Calculated properties

Sr2SeS5 in No. 1 was studied in r2SCAN, where its ΔHf equals -1.2 eV per atom.
La2Sc2AlN5 in R3m was studied in optB86b-vdW, where its computed band gap Eg equals 0.0 eV.
TaRuSi in No. 62 was studied in r2SCAN, where its absorption cross section per unit volume of a small sphere in water from 400 to 700 nm equals 11 μm²/μm³ and its absorption cross section per unit volume of a small sphere in water from 700 to 1350 nm equals 3.6 μm²/μm³.
Within r²SCAN+rVV10, Ni2HfZrS6 in P2/m is found to have a ΔHf of -1.2 eV per atom.
Within mBJ, CdZnTe2 in No. 33 (-3.6% strain along the [001] axis, no transverse cell relaxation) is found to have a harmonic mean of the directional hole effective masses of 0.326 m_e.
1T-CrTe2 in P-3m1 was studied in PBE+U, where its ΔHf equals -0.2 eV per atom.
Ti2GaB2 in No. 187 was studied in r2SCAN, where its net magnetic moment μ equals 0.0 μ_B/atom.
Within r²SCAN + spin-orbit coupling, C10H12AgF4N2NbO3 in No. 67 is found to have a valence-band spin splitting of 0.00 meV, a linear-in-k valence-band spin-splitting parameter of 0.00 eV Å, a SOC-induced conduction-band spin splitting of 0.00 meV and a CB spin-splitting coefficient α of 0.00 eV Å.
copper barium tin selenide in No. 23 was studied in r²SCAN+rVV10, where its ΔHf equals -0.8 eV per atom.
Within r²SCAN+rVV10, RbTl2TaBr8 in No. 10 is found to have a ΔHf of -1.1 eV per atom.
Sc2Hf2Rh3 in No. 166 was studied in r2SCAN, where its bare Drude plasma energy equals 4.05 eV, its unscreened plasma energy (minimum over polarisation directions) equals 3.24 eV, its first (lowest) plasmon energy equals 12.11 eV, its total solar absorptance of an opaque surface equals 49 %, its visible light transmittance of a 10 nm film equals 29 % and its hyperbolic spectral bandwidth Δ(ħω) equals 0.00 eV.
Within r²SCAN+rVV10, Pb2ThF8 in No. 12 is found to have a dNN(Th–F) of 2.27 Å and a dNN(Pb–F) of 2.35 Å.
Within r²SCAN+U, Bi2MgCrO6 in No. 2 is found to have an absolute value of eQV_zz/h at the magnesium nucleus of 3.03 MHz, a highest nuclear quadrupole resonance frequency of magnesium of 0.865 MHz, an electric field gradient Vzz at Cr of 6.57 ×10²¹ V/m², a ηQ(Cr) of 0.74, an absolute value of eQV_zz/h at the chromium nucleus of 23.8 MHz and a highest nuclear quadrupole resonance frequency of chromium of 12.9 MHz.
Within r2SCAN, Ba2Pt3AgSi4 in No. 115 is found to have a bulk modulus of 100 GPa.
Ir8Zn4GaSi3 in No. 123 was studied in r2SCAN, where its ρ equals 15.25 g/cc, its energy relative to the most stable decomposition products equals 39 meV per atom, its cohesive energy of the solid equals 5.45 eV per atom and its DOS at EF equals 0.21 per eV per atom.
HgZnTe2 in No. 122 (temperature: 900, bands: hse06, carriers: holes, doping: 19) was studied in phonons at Γ and the response to a field (r²SCAN), where its relative permittivity εr (static, AMSET input) equals 16.4 and its ħω_po equals 13 meV.